compound  symmetry  functional  result
K2Te  Fm-3m  PBE  volume of the unit cell (12 atoms) 551.6 Å³
Ca₄CuHf₃O₁₂  P1̄  r2SCAN  volume of the unit cell (20 atoms) 244.0 Å³; volume per atom 12.20 Å³
PdSeS  P2₁/c  PBEsol  volume of the unit cell (12 atoms) 233.8 Å³
Ir₃Zn  I4/mmm  r2SCAN  volume of the unit cell (Z = 2) 111.8 Å³; volume per atom 13.97 Å³
FePtGa  P6₃/mmc  r2SCAN  volume of the unit cell 85.56 Å³; number of formula units Z 2
rocksalt calcium polonide  -  PBEsol  volume of the unit cell (8 atoms) 269.2 Å³
Ca3Y2Pt4  P21/c  r2SCAN  volume of the unit cell 414.9 Å³; number of formula units Z 2; volume per atom 23.05 Å³
Pt₂Pb₅  R3̄m  HSE06  volume of the unit cell (hexagonal axes, 21 atoms) 561.3 Å³; volume per atom 26.73 Å³